Simulation summary

When In₂Al₄AsP₃Sb₂ in C2 is calculated with PET-MAD-S 1.6 (machine-learned potential), the conventional cell volume is 606.6 Å³ and the number of formula units Z is 2.